DFT results

With r2SCAN+rVV10, we obtain for the rhombohedral PtTe(0001)/L21 Co2FeAl(111) interface an ideal work of separation of 2.54 J/m^2, a closest atomic contact across the interface of 2.53 Å and a Φ(PtTe) − Φ(Co2FeAl) of 0.759 eV. With r2SCAN meta-GGA, we obtain for intermetallic La2Mg6Sn3 (P-62m, #189) an ε2^inter(3 eV) of 16 and an ε2^inter(5 eV) of 5.4.